DFT results

rhombohedral Li2Si (R-3m, no. 166) | r2SCAN | wavelength (dip in reflectance) 460 nm | reflectance (dip in reflectance) 17 %
tetragonal V2FeRh (P4/mmm, no. 123) | r2SCAN | wavelength (dip in reflectance) 490 nm | reflectance (dip in reflectance) 51 %
rhombohedral La8P3OTe4 (R-3m, no. 166) | r²SCAN+rVV10 | wavelength (dip in reflectance) 700 nm | reflectance (dip in reflectance) 13 %
hexagonal ZrRhAu (P63/mmc, no. 194) | r2SCAN | wavelength (dip in reflectance) 740 nm | reflectance (dip in reflectance) 44 %
orthorhombic MgHfZn6 (Amm2, no. 38) | r2SCAN | wavelength (dip in reflectance) 720 nm | reflectance (dip in reflectance) 59 %
cubic ScTiNiIr (F-43m, no. 216) | r2SCAN | wavelength (dip in reflectance) 480 nm | reflectance (dip in reflectance) 38 %
tetragonal LaNi2Sn2 (I4/mmm, no. 139) | r2SCAN | wavelength (dip in reflectance) 430 nm | reflectance (dip in reflectance) 34 %
tetragonal BaCdSb2 (I4/mmm, no. 139) | r²SCAN+rVV10 | wavelength (dip in reflectance) 720 nm | reflectance (dip in reflectance) 25 %
hexagonal ScZn5 (P6/mmm, no. 191) | r2SCAN | wavelength (dip in reflectance) 440 nm | reflectance (dip in reflectance) 49 %
cubic ordered Sr0.5Ca0.5Au3 (Pm-3, no. 200) | r2SCAN | wavelength (dip in reflectance) 540 nm | reflectance (dip in reflectance) 39 %
ScHfRuRh (F-43m) | r2SCAN | wavelength (dip in reflectance) 420 nm | reflectance (dip in reflectance) 36 %
orthorhombic Y2Pt2Zn (Immm, no. 71) | r2SCAN | wavelength (dip in reflectance) 400 nm | reflectance (dip in reflectance) 29 %
hexagonal yttrium dialuminide (P63/mmc, no. 194) | r2SCAN | wavelength (dip in reflectance) 400 nm | reflectance (dip in reflectance) 52 %
Y2Al2Ge (Cmcm) | r2SCAN | wavelength (dip in reflectance) 670 nm | reflectance (dip in reflectance) 44 %
tetragonal La2Pt4CuZn3 (P-4m2, no. 115) | r2SCAN | wavelength (dip in reflectance) 520 nm | reflectance (dip in reflectance) 47 %
orthorhombic Sc2PtSe (Cmcm, no. 63) | r2SCAN | wavelength (dip in reflectance) 420 nm | reflectance (dip in reflectance) 34 %